First-principles data

Within r2SCAN with spin–orbit coupling, tantalum chromium gallium carbide (TaCrGaC) in P-3m1 is found to have a MCA constant of -1.78 MJ/m³ and a MCA energy of -0.59 meV per magnetic atom.
Within r2SCAN with spin–orbit coupling, BaCoV2O8 in P-3 is found to have a MCA constant of 0.0003 MJ/m³, a MCA energy of 0.0003 meV per magnetic atom and a spin-only saturation magnetization μ₀M_s of 0.07 T.